Pd (space group Fm-3m) | r2SCAN | volume of the unit cell (4 atoms): 59.83 Å³